Computed values

Q: What does HSE06 with spin–orbit coupling give for electrons in the conduction band of BaLu₂O₄ in No. 62?
A: The (PF/τ)_max (300 K) is 3.9 ×10¹⁰ W/(m K² s), the (PF/τ)_max (600 K) is 11 ×10¹⁰ W/(m K² s) and the (PF/τ)_max (900 K) is 20 ×10¹⁰ W/(m K² s).

Q: What does r2SCAN with spin–orbit coupling give for electrons in GeAsTe3 in P-31m (remark: The undoped crystal's own electrons and holes change the coefficient by 10 μV/K or more up to 10¹⁸ per cm³ at 600 K and up to 10¹⁹ at 900 K, and the second set's often at heavier doping and lower temperature too. Those values hang on the gap, and on giving electrons and holes the same relaxation time. r2SCAN usually makes a gap too narrow. HSE06 gives these bands a gap of 0.53 eV)?
A: The (PF/τ)_max (300 K) is 9.8 ×10¹⁰ W/(m K² s), the (PF/τ)_max (600 K) is 28 ×10¹⁰ W/(m K² s) and the (PF/τ)_max (900 K) is 46 ×10¹⁰ W/(m K² s).

Q: What does HSE06 with spin–orbit coupling give for hole transport in AgMg₂GaSe₄ in No. 121?
A: The (PF/τ)_max (300 K) is 15 ×10¹⁰ W/(m K² s), the (PF/τ)_max (600 K) is 28 ×10¹⁰ W/(m K² s) and the (PF/τ)_max (900 K) is 34 ×10¹⁰ W/(m K² s).

Q: What does r2SCAN with spin–orbit coupling give for electrons in CdGaSbTe in R3m (remark: The undoped crystal's own electrons and holes change the coefficient by 10 μV/K or more up to 10¹⁸ per cm³ at 600 K and up to 10¹⁸ at 900 K, and the second set's often at heavier doping and lower temperature too. Those values hang on the gap, and on giving electrons and holes the same relaxation time. r2SCAN usually makes a gap too narrow. HSE06 gives these bands a gap of 0.41 eV)?
A: The (PF/τ)_max (300 K) is 2.0 ×10¹⁰ W/(m K² s), the (PF/τ)_max (600 K) is 6.7 ×10¹⁰ W/(m K² s) and the (PF/τ)_max (900 K) is 14 ×10¹⁰ W/(m K² s).

Task: estimate the r2SCAN with spin–orbit coupling result for holes in Sr4SnO6 in R-3c (remark: The holes are so heavy that they may hop rather than move in bands, which the calculation assumes).
Answer: (PF/τ)_max (300 K) 13 ×10¹⁰ W/(m K² s), (PF/τ)_max (600 K) 14 ×10¹⁰ W/(m K² s) and (PF/τ)_max (900 K) 14 ×10¹⁰ W/(m K² s)

Task: estimate the HSE06 with spin–orbit coupling result for electrons in La6UO12 in R-3 (remark: The electrons are so heavy that they may hop rather than move in bands, which the calculation assumes).
Answer: (PF/τ)_max (300 K) 0.37 ×10¹⁰ W/(m K² s), (PF/τ)_max (600 K) 0.19 ×10¹⁰ W/(m K² s) and (PF/τ)_max (900 K) 0.13 ×10¹⁰ W/(m K² s)

Q: What does HSE06 with spin–orbit coupling give for hole transport in Ca₂GaGeN in No. 11?
A: The (PF/τ)_max (300 K) is 6.2 ×10¹⁰ W/(m K² s), the (PF/τ)_max (600 K) is 20 ×10¹⁰ W/(m K² s) and the (PF/τ)_max (900 K) is 38 ×10¹⁰ W/(m K² s).

Task: estimate the HSE06 with spin–orbit coupling result for electrons in BaAg2GeS4 in I-42m.
Answer: (PF/τ)_max (300 K) 2.0 ×10¹⁰ W/(m K² s), (PF/τ)_max (600 K) 5.6 ×10¹⁰ W/(m K² s) and (PF/τ)_max (900 K) 12 ×10¹⁰ W/(m K² s)

Task: estimate the HSE06 with spin–orbit coupling result for electrons in the conduction band of trigonal GeSb₂Te₄.
Answer: (PF/τ)_max (300 K) 32 ×10¹⁰ W/(m K² s)

Task: estimate the r2SCAN with spin–orbit coupling result for electrons in the conduction band of As₂Te₂S in No. 166 (remark: The undoped crystal's own electrons and holes change the coefficient by 10 μV/K or more up to 10¹⁸ per cm³ at 600 K and up to 10¹⁹ at 900 K, and the second set's often at heavier doping and lower temperature too. Those values hang on the gap, and on giving electrons and holes the same relaxation time. r2SCAN usually makes a gap too narrow. HSE06 gives these bands a gap of 0.81 eV).
Answer: (PF/τ)_max (300 K) 14 ×10¹⁰ W/(m K² s)

Q: What does HSE06 with spin–orbit coupling give for hole transport in open-framework Si (Si24)?
A: The (PF/τ)_max (300 K) is 4.5 ×10¹⁰ W/(m K² s), the (PF/τ)_max (600 K) is 12 ×10¹⁰ W/(m K² s) and the (PF/τ)_max (900 K) is 20 ×10¹⁰ W/(m K² s).

Q: What does r2SCAN with spin–orbit coupling give for electrons in BaCaAg2P2 in P-3m1 (remark: The undoped crystal's own electrons and holes change the coefficient by 10 μV/K or more up to 10¹⁸ per cm³ at 300 K, up to 10¹⁹ at 600 K and up to 10²⁰ at 900 K, and the second set's often at heavier doping and lower temperature too. Those values, of which some even have their sign reversed, hang on the gap, and on giving electrons and holes the same relaxation time. r2SCAN usually makes a gap too narrow. HSE06 gives these bands a gap of 0.55 eV)?
A: The (PF/τ)_max (300 K) is 15 ×10¹⁰ W/(m K² s), the (PF/τ)_max (600 K) is 41 ×10¹⁰ W/(m K² s) and the (PF/τ)_max (900 K) is 65 ×10¹⁰ W/(m K² s).

Q: What does HSE06 give for holes in HoAl3(BO3)4 in R32 (remark: The holes are so heavy that they may hop rather than move in bands, which the calculation assumes)?
A: The (PF/τ)_max (300 K) is 3.6 ×10¹⁰ W/(m K² s), the (PF/τ)_max (600 K) is 7.0 ×10¹⁰ W/(m K² s) and the (PF/τ)_max (900 K) is 11 ×10¹⁰ W/(m K² s).

Task: estimate the HSE06 with spin–orbit coupling result for electrons in the conduction band of YBiO₃ in No. 12.
Answer: (PF/τ)_max (300 K) 8.6 ×10¹⁰ W/(m K² s), (PF/τ)_max (600 K) 21 ×10¹⁰ W/(m K² s) and (PF/τ)_max (900 K) 36 ×10¹⁰ W/(m K² s)

Task: estimate the HSE06 with spin–orbit coupling result for hole transport in Na₂AuAs in No. 63.
Answer: (PF/τ)_max (300 K) 21 ×10¹⁰ W/(m K² s), (PF/τ)_max (600 K) 40 ×10¹⁰ W/(m K² s) and (PF/τ)_max (900 K) 56 ×10¹⁰ W/(m K² s)

Task: estimate the r2SCAN with spin–orbit coupling result for electrons in Ca3MgO4 in Pmmm.
Answer: highest power factor normalised by the relaxation time at 300 K with a Seebeck coefficient of magnitude no less than 100 microvolts per K 6.4 ×10¹⁰ W/(m K² s) and highest power factor normalised by the relaxation time at 600 K with a Seebeck coefficient of magnitude no less than 100 microvolts per K 24 ×10¹⁰ W/(m K² s)

Task: estimate the r2SCAN with spin–orbit coupling result for electrons in Sr2CaBN3 in P4/mmm.
Answer: highest power factor normalised by the relaxation time at 600 K with a Seebeck coefficient of magnitude no less than 100 microvolts per K 7.2 ×10¹⁰ W/(m K² s)

Task: estimate the r2SCAN with spin–orbit coupling result for electrons in the conduction band of MgHgCd₂Se₄ in No. 121.
Answer: (PF/τ)_max (300 K) 1.3 ×10¹⁰ W/(m K² s), (PF/τ)_max (600 K) 3.7 ×10¹⁰ W/(m K² s) and (PF/τ)_max (900 K) 6.6 ×10¹⁰ W/(m K² s)

Task: estimate the r2SCAN with spin–orbit coupling result for hole transport in BeSiSb₂ in No. 122 (remark: The undoped crystal's own electrons and holes change the coefficient by 10 μV/K or more up to 10¹⁸ per cm³ at 600 K and up to 10¹⁹ at 900 K, and the second set's often at heavier doping and lower temperature too. Those values hang on the gap, and on giving electrons and holes the same relaxation time. r2SCAN usually makes a gap too narrow. HSE06 gives these bands a gap of 0.73 eV).
Answer: highest power factor normalised by the relaxation time at 300 K with a Seebeck coefficient of magnitude no less than 100 microvolts per K 4.8 ×10¹⁰ W/(m K² s), highest power factor normalised by the relaxation time at 600 K with a Seebeck coefficient of magnitude no less than 100 microvolts per K 17 ×10¹⁰ W/(m K² s) and highest power factor normalised by the relaxation time at 900 K with a Seebeck coefficient of magnitude no less than 100 microvolts per K 38 ×10¹⁰ W/(m K² s)

Task: estimate the r2SCAN with spin–orbit coupling result for electrons in the conduction band of Cs₂CeCl₆ in No. 164 (remark: The undoped crystal's own electrons and holes change the coefficient by 10 μV/K or more up to 10¹⁹ per cm³ at 900 K, and the second set's often at heavier doping and lower temperature too. Those values, of which some even have their sign reversed, hang on the gap, and on giving electrons and holes the same relaxation time. r2SCAN usually makes a gap too narrow. HSE06 gives these bands a gap of 3.09 eV; The electrons are so heavy that they may hop rather than move in bands, which the calculation assumes).
Answer: (PF/τ)_max (300 K) 0.014 ×10¹⁰ W/(m K² s) and (PF/τ)_max (600 K) 0.081 ×10¹⁰ W/(m K² s)

Q: What does HSE06 with spin–orbit coupling give for electrons in the conduction band of orthorhombic KCdF₃ in No. 62?
A: The (PF/τ)_max (600 K) is 8.2 ×10¹⁰ W/(m K² s) and the (PF/τ)_max (900 K) is 15 ×10¹⁰ W/(m K² s).

Q: What does r2SCAN with spin–orbit coupling give for hole transport in InS in No. 194?
A: The (PF/τ)_max (300 K) is 6.6 ×10¹⁰ W/(m K² s) and the (PF/τ)_max (600 K) is 16 ×10¹⁰ W/(m K² s).

Q: What does r2SCAN with spin–orbit coupling give for hole transport in B₂CS in No. 122?
A: The highest power factor normalised by the relaxation time at 600 K with a Seebeck coefficient of magnitude no less than 100 microvolts per K is 27 ×10¹⁰ W/(m K² s).

Q: What does r2SCAN with spin–orbit coupling give for electrons in the conduction band of cuprite Cu₂O (remark: The undoped crystal's own electrons and holes change the coefficient by 10 μV/K or more up to 10¹⁹ per cm³ at 900 K, and the second set's often at heavier doping and lower temperature too. Those values hang on the gap, and on giving electrons and holes the same relaxation time. r2SCAN usually makes a gap too narrow. HSE06 gives these bands a gap of 1.92 eV)?
A: The (PF/τ)_max (300 K) is 4.1 ×10¹⁰ W/(m K² s), the (PF/τ)_max (600 K) is 11 ×10¹⁰ W/(m K² s) and the (PF/τ)_max (900 K) is 21 ×10¹⁰ W/(m K² s).

Q: What does HSE06 with spin–orbit coupling give for hole transport in BaYCuTeSe₂ in No. 63?
A: The (PF/τ)_max (300 K) is 3.8 ×10¹⁰ W/(m K² s), the (PF/τ)_max (600 K) is 11 ×10¹⁰ W/(m K² s) and the (PF/τ)_max (900 K) is 20 ×10¹⁰ W/(m K² s).

Q: What does HSE06 with spin–orbit coupling give for electrons in La3GaO6 in Cmc21?
A: The (PF/τ)_max (300 K) is 2.9 ×10¹⁰ W/(m K² s), the (PF/τ)_max (600 K) is 7.1 ×10¹⁰ W/(m K² s) and the (PF/τ)_max (900 K) is 11 ×10¹⁰ W/(m K² s).

Task: estimate the HSE06 with spin–orbit coupling result for electrons in the conduction band of As₂O₅ in No. 19.
Answer: (PF/τ)_max (600 K) 7.2 ×10¹⁰ W/(m K² s) and (PF/τ)_max (900 K) 13 ×10¹⁰ W/(m K² s)

Task: estimate the HSE06 with spin–orbit coupling result for electrons in ScInTe3 in Cmc21.
Answer: (PF/τ)_max (300 K) 13 ×10¹⁰ W/(m K² s), (PF/τ)_max (600 K) 27 ×10¹⁰ W/(m K² s) and (PF/τ)_max (900 K) 39 ×10¹⁰ W/(m K² s)

Task: estimate the HSE06 with spin–orbit coupling result for electrons in the conduction band of Ba₂Sn in No. 62.
Answer: highest power factor normalised by the relaxation time at 300 K with a Seebeck coefficient of magnitude no less than 100 microvolts per K 2.4 ×10¹⁰ W/(m K² s), highest power factor normalised by the relaxation time at 600 K with a Seebeck coefficient of magnitude no less than 100 microvolts per K 6.8 ×10¹⁰ W/(m K² s) and highest power factor normalised by the relaxation time at 900 K with a Seebeck coefficient of magnitude no less than 100 microvolts per K 19 ×10¹⁰ W/(m K² s)

Task: estimate the r2SCAN with spin–orbit coupling result for hole transport in AgCN₄H₄ in No. 2.
Answer: (PF/τ)_max (300 K) 9.5 ×10¹⁰ W/(m K² s), (PF/τ)_max (600 K) 19 ×10¹⁰ W/(m K² s) and (PF/τ)_max (900 K) 25 ×10¹⁰ W/(m K² s)

Q: What does r2SCAN with spin–orbit coupling give for electrons in BaAu2(SO4)4 in C2/m (remark: The electrons are so heavy that they may hop rather than move in bands, which the calculation assumes)?
A: The (PF/τ)_max (300 K) is 2.6 ×10¹⁰ W/(m K² s), the (PF/τ)_max (600 K) is 2.8 ×10¹⁰ W/(m K² s) and the (PF/τ)_max (900 K) is 2.9 ×10¹⁰ W/(m K² s).

Q: What does r2SCAN with spin–orbit coupling give for hole transport in HgGa₄As₄S in No. 160 (remark: The undoped crystal's own electrons and holes change the coefficient by 10 μV/K or more up to 10¹⁸ per cm³ at 900 K, and the second set's often at heavier doping and lower temperature too. Those values hang on the gap, and on giving electrons and holes the same relaxation time. r2SCAN usually makes a gap too narrow. HSE06 gives these bands a gap of 1.01 eV)?
A: The (PF/τ)_max (300 K) is 5.2 ×10¹⁰ W/(m K² s).